zincblende calcium selenide by r2SCAN+rVV10 -> cell volume 278.6 Å³, number of formula units Z 4
AuLaO2 (space group R-3m, rhombohedral) by r²SCAN -> volume of the conventional unit cell (hexagonal axes) 232.6 Å³, number of formula units Z 3, volume per atom 19.38 Å³
CoFe7Mn2 (space group P1, triclinic) by MACE-MPA-0 (machine-learned potential) -> volume of the conventional unit cell 115.8 Å³, number of formula units Z 1
M'-type lutetium tantalate by PET-OMAD-S (machine-learned potential) -> unit cell volume 149.6 Å³, number of atoms in the cell 12